First-principles data

Calculations on Mo4Sr4O11 (P4/mmm) with r²SCAN yield a magnetic moment of 0.00 μB per formula unit.